At the MACE-MPA-0 (machine-learned potential) level, Cd1 O4 Sn1 Zn1 [Imma] shows a unit cell volume of 373.0 Å³, a number of formula units Z of 4 and a volume per atom of 13.32 Å³.